Within PBEsol, barium iron zirconium oxide (BaFe2ZrO6) in R3, rhombohedral is found to have a unit-cell volume (hexagonal axes, 30 atoms) of 362.8 Å³.

titanium germanide (Ti2Ge) in P63/mmc, hexagonal was studied in rev-vdW-DF2, where its unit-cell volume equals 92.88 Å³ and its number of formula units Z equals 2.

calcium platinum hydride (Ca2PtH4) in I4/mmm, tetragonal was studied in r²SCAN, where its cell volume (14 atoms) equals 170.2 Å³.

GaAlO3 in R-3 was studied in PBE, where its unit cell volume (hexagonal axes) equals 282.8 Å³ and its number of atoms in the cell equals 30.

lutetium indium selenide (Lu2InSe) in R-3m, rhombohedral was studied in r²SCAN, where its cell volume V (hexagonal axes, Z = 3) equals 295.3 Å³.

Within r²SCAN+rVV10, rhodium bismuth antimonide (RhBiSb) in P21/c, monoclinic is found to have a volume of the conventional unit cell (12 atoms) of 278.3 Å³.

Within MACE-MPA-0 (machine-learned potential), InGa3P3As in R3m is found to have a unit cell volume (hexagonal axes) of 551.0 Å³, a number of formula units Z of 3 and a volume per atom of 22.96 Å³.

InAlB2Sb3P in Pmm2, orthorhombic was studied in PBEsol, where its unit cell volume equals 176.5 Å³ and its number of atoms in the cell equals 8.

Within OFR2, HfGeO4 (hafnium germanate) in I-4m2, tetragonal is found to have a volume of the unit cell (12 atoms) of 146.5 Å³.

Ge3Sn in P-6m2 was studied in PBEsol, where its cell volume V equals 205.7 Å³ and its number of formula units Z equals 2.

hafnium tantalum carbide (HfTa2C3) in Immm, orthorhombic was studied in HSE06, where its unit cell volume equals 137.1 Å³ and its number of formula units Z equals 2.

Within r²SCAN, Hg7Cd16OsSe16S8 in P1 is found to have a unit cell volume (48 atoms) of 1324 Å³ and a volume per atom of 27.58 Å³.

NiSiAs in F-43m, cubic was studied in LDA, where its unit cell volume equals 173.8 Å³, its number of formula units Z equals 4 and its volume per atom equals 14.48 Å³.

Within PET-MAD-S 1.6+D3(BJ) (machine-learned potential), cesium lead cadmium chloride (Cs2PbCdCl6) in P4/mmm, tetragonal is found to have a unit-cell volume (10 atoms) of 323.3 Å³ and a volume per atom of 32.33 Å³.

Within r²SCAN, the Sr-Au-Zn compound Sr3Au3Zn8 in C2/m, monoclinic is found to have a conventional cell volume (28 atoms) of 564.2 Å³.

Within PET-OMat-S (machine-learned potential), the Pt-Cd-Ag compound PtCd2Ag2 in Cm, monoclinic is found to have a unit-cell volume (10 atoms) of 183.8 Å³ and a volume per atom of 18.38 Å³.